Simulation summary

1. RuNi2Cu (P-6m2, #187), -1.5% uniaxial deformation along [1-100]: r²SCAN+rVV10 DOS near EF (about ±0.2 eV) 0.989 states/eV per atom, avg. Fermi velocity vF 3.451 10⁵ m/s, isotropically averaged Drude plasma energy 6.203 eV, mean ρ0 × λ over crystal directions 6.414 10⁻¹⁶ Ω m², energy difference ΔE with respect to the unstrained lattice 2.014 meV/atom, σ (uniaxial, tension positive) -3.885 GPa
2. Ni2GeS4 (I-42m, #121): vdW-DF-cx DOS near EF (about ±0.2 eV) 0.803 states/eV per atom
3. Ba6IrPt (11-20) surface (R-3, #148), 11.4 Å thick layer: DFT-PBEsol DOS near EF (about ±0.2 eV) 0.982 states/eV per atom
4. Pb2Zn3SeTe4 (I4mm, #107): DFT-PBEsol DOS near EF (about ±0.2 eV) 0.292 states/eV per atom
5. Fe3N2 (001) surface (Pnma, #62), 5.5 Å thick layer: hybrid DFT (HSE06) (remark: doubtful: the cells may be in different spin or electronic states, so their differences needn't come from the stated change) DOS near EF (about ±0.2 eV) 0.296 states/eV per atom, electron spin polarization in an energy window around EF 11.86 %, largest on-site spin moment 3.494 μB
6. V7Rh (I4/mmm, #139): hybrid DFT (HSE06) DOS near EF (about ±0.2 eV) 0.625 states/eV per atom
7. V3NbW2Ag2 (Pmm2), at 3 GPa: HSE12 DOS near EF (about ±0.2 eV) 0.652 states/eV per atom
8. MgNi2Al (P4/mmm, #123): r²SCAN+rVV10 DOS near EF (about ±0.2 eV) 0.497 states/eV per atom, avg. Fermi velocity vF 4.834 10⁵ m/s, isotropically averaged Drude plasma energy 6.236 eV, unscreened plasma energy in the basal plane 5.979 eV, bare c-axis plasma frequency ωp,c 6.722 eV, mean ρ0 × λ over crystal directions 8.105 10⁻¹⁶ Ω m²
9. tantalum disulphide (R-3m, #166), +1.2% uniaxial deformation along [11-20]: r²SCAN+D3(BJ) DOS near EF (about ±0.2 eV) 0.519 states/eV per atom, energy difference ΔE with respect to the unstrained lattice 1.317 meV/atom, σ (uniaxial, tension positive) 1.798 GPa
10. BaAu3Si (R3m, #160): AM05 DOS near EF (about ±0.2 eV) 0.307 states/eV per atom, total-energy difference E − E_I4mm -15.90 meV/atom
11. SrAgPdSi2 (I-4m2, #119): DFT (LDA) DOS near EF (about ±0.2 eV) 0.429 states/eV per atom
12. stannic selenide (R-3m, #166): rev-vdW-DF2 DOS near EF (about ±0.2 eV) 0.220 states/eV per atom, avg. Fermi velocity vF 2.615 10⁵ m/s
13. Gd2Ni2Sn (Immm, #71): DFT (r2SCAN) DOS near EF (about ±0.2 eV) 0.648 states/eV per atom, electron spin polarization in an energy window around EF 42.44 %, largest on-site spin moment 6.920 μB
14. Ti2Pd2In, slab cut parallel to the (100) plane, around 11 Å in thickness, indices relative to the ordered structure's axes, outermost Pd exchanged for Ag: DFT-PBEsol (remark: doubtful: the cells may be in different spin or electronic states, so their differences needn't come from the stated change) DOS near EF (about ±0.2 eV) 1.020 states/eV per atom
15. SrPdAuAg (I-4m2, #119), lattice fixed to that of CaPdAuAg: rev-vdW-DF2 DOS near EF (about ±0.2 eV) 0.242 states/eV per atom, avg. Fermi velocity vF 8.565 10⁵ m/s
16. NpIr2Si2 (P4/nmm), +0.75% uniaxial strain along [001]: MS-PBEl (remark: not the ground state) DOS near EF (about ±0.2 eV) 1.001 states/eV per atom, electron spin polarization in an energy window around EF 53.73 %, largest on-site spin moment 3.423 μB, energy difference ΔE with respect to the unstrained lattice 0.598 meV/atom, σ (uniaxial, tension positive) 1.591 GPa
17. NbSb (P2_13, #198): DFT (LDA) DOS near EF (about ±0.2 eV) 0.829 states/eV per atom
18. Mg2Sc2Au3Zn (P-4m2, #115): DFT (r2SCAN) DOS near EF (about ±0.2 eV) 0.480 states/eV per atom
19. Cu2CdSnS2Te2 (Fmm2, #42), at 2 GPa: SG4 DOS near EF (about ±0.2 eV) 0.062 states/eV per atom
20. InAuSb2 (P3m1, #156): PBEsol+D3(BJ) DOS near EF (about ±0.2 eV) 0.564 states/eV per atom, avg. Fermi velocity vF 6.213 10⁵ m/s
21. HfCo2Cu (P4/mmm, #123), lattice fixed to that of HfRh2Cu: hybrid DFT (HSE06) DOS near EF (about ±0.2 eV) 0.456 states/eV per atom, electron spin polarization in an energy window around EF 14.27 %, largest on-site spin moment 1.807 μB
22. ScTiCu (Cmmm, #65): hybrid DFT (HSE06) DOS near EF (about ±0.2 eV) 0.583 states/eV per atom, electron spin polarization in an energy window around EF -33.76 %, largest on-site spin moment 0.672 μB
23. Zr2Te (P6_3/mmc, #194), lattice fixed to that of Zr2Se: hybrid DFT (HSE06) DOS near EF (about ±0.2 eV) 0.298 states/eV per atom
24. TaPd2 (Immm): optB88-vdW DOS near EF (about ±0.2 eV) 0.596 states/eV per atom, avg. Fermi velocity vF 5.133 10⁵ m/s, isotropically averaged Drude plasma energy 5.354 eV, mean ρ0 × λ over crystal directions 9.754 10⁻¹⁶ Ω m²